According to DFT (r2SCAN), barium bismuth oxyborate in P2_1/m, monoclinic has an average net Bader charge per Ba atom of 1.61 e, an average net Bader charge per Bi atom of 1.86 e, an average net Bader charge per B atom of 2.41 e and an average net Bader charge per O atom of -1.47 e.
At the r2SCAN+rVV10 level, Rb11O5Br in C2/m, monoclinic shows a calculated band gap of 0.72 eV.